Crystal, Symmetry, Method, Remark, Result
trigonal ZnPt3Sc2, "P-3m1, #164", r²SCAN, -, volume of the conventional unit cell (6 atoms) 99.15 Å³
tetragonal Nb4CaSrBa2O12, "I4/mmm, #139", GGA-PBEsol, -, volume of the conventional unit cell (40 atoms) 527.3 Å³
LiCaAs, Pnma, r²SCAN, -, volume of the conventional unit cell 245.6 Å³; number of formula units Z 4
ThCd2, P6/mmm, r2SCAN+SOC, -, volume of the conventional unit cell 76.51 Å³; number of atoms in the cell 3; volume per atom 25.50 Å³
CuPtMo2S6, Pnma, r2SCAN+rVV10, -, volume of the conventional unit cell 1390 Å³; number of atoms in the cell 80
monoclinic MoMnGe2, "P21, #4", MACE-MPA-0 (machine-learned potential), -, volume of the conventional unit cell (8 atoms) 118.9 Å³
cubic SnRbCsCl6, "F-43m, #216", r²SCAN, -, volume of the conventional unit cell 1105 Å³; number of atoms in the cell 36
rhombohedral Sn2TiSe6, "R-3, #148", vdW-DF2, -, volume of the conventional unit cell (hexagonal axes) 771.8 Å³; number of atoms in the cell 27
rhombohedral PtLa2Se, "R-3m, #166", rev-vdW-DF2, -, volume of the conventional unit cell (hexagonal axes) 344.8 Å³; number of formula units Z 3
Sn2GeSeTe2, P-3m1, r²SCAN, -, volume of the conventional unit cell 171.4 Å³; number of formula units Z 1
alpha-quartz SiO2, P3121, MACE-MPA-0 (machine-learned potential), -, volume of the conventional unit cell 120.4 Å³; number of formula units Z 3
triclinic Al2Cd2CaSe6, "P1, #1", r²SCAN, -, volume of the conventional unit cell 318.6 Å³; number of atoms in the cell 11
tetragonal Al2Pd2Ca, "P4/nmm, #129", r²SCAN, -, volume of the conventional unit cell (Z = 2) 188.8 Å³
rhombohedral Ru4GeSi3, "R3, #146", PET-OMat-S (machine-learned potential), -, volume of the conventional unit cell (hexagonal axes) 326.6 Å³; number of formula units Z 3
tetragonal Ca2SrH4Te, "P4mm, #99", r²SCAN, -, volume of the conventional unit cell (Z = 1) 144.0 Å³
Ge5C3, Cm, HSE06, -, volume of the conventional unit cell 228.9 Å³; number of formula units Z 2
monoclinic RhNb, "P2/m, #10", r²SCAN, -, volume of the conventional unit cell 94.02 Å³; number of atoms in the cell 6; volume per atom 15.67 Å³
trigonal AlMgLiF6, "P312, #149", GGA-PBE, -, volume of the conventional unit cell 93.07 Å³; number of atoms in the cell 9
tetragonal Ag2MgSiS4, "I-4, #82", BEEF-vdW, -, volume of the conventional unit cell 360.5 Å³; number of atoms in the cell 16
monoclinic C12H9NOS2, "P21/c, #14", rVV10, doubtful: the cell isn't fully relaxed, volume of the conventional unit cell (Z = 4) 1070 Å³
monoclinic SrAs2, "P21/m, #11", r2SCAN+rVV10, -, volume of the conventional unit cell 152.9 Å³; number of formula units Z 2
orthorhombic Mo3W13, "Amm2, #38", r²SCAN, -, volume of the conventional unit cell 507.5 Å³; number of formula units Z 2; volume per atom 15.86 Å³
monoclinic ScYO3, "P21/m, #11", GGA-PBEsol, -, volume of the conventional unit cell 126.9 Å³; number of formula units Z 2
monoclinic Ga2PAs, "P21/m, #11", PET-OMAD-S (machine-learned potential), -, volume of the conventional unit cell 172.4 Å³; number of formula units Z 2; volume per atom 21.56 Å³
Hf3As2, Pnma, r²SCAN, -, volume of the conventional unit cell (20 atoms) 387.4 Å³
trigonal Al4Hf12C9, "P-3m1, #164", r²SCAN, -, volume of the conventional unit cell (75 atoms) 1063 Å³
monoclinic Cd2Si2P3Sb, "C2, #5", r²SCAN, -, volume of the conventional unit cell (16 atoms) 372.0 Å³; volume per atom 23.25 Å³
trigonal TiHf2S4Se2, "P3m1, #156", r2SCAN+D3(BJ), -, volume of the conventional unit cell (9 atoms) 200.5 Å³; volume per atom 22.27 Å³
C18H12N6NiS4, P-1, LDA, -, volume of the conventional unit cell 465.1 Å³; number of formula units Z 1; volume per atom 11.34 Å³
Sr7PbS8, Fm-3m, r2SCAN+rVV10, -, volume of the conventional unit cell (Z = 4) 1736 Å³
rhombohedral Mo2CuLiN4, "R3m, #160", r2SCAN+rVV10, -, volume of the conventional unit cell (hexagonal axes) 235.7 Å³; number of formula units Z 3
monoclinic Te2SeSO8, "Cm, #8", GGA-PBEsol, -, volume of the conventional unit cell (24 atoms) 360.7 Å³; volume per atom 15.03 Å³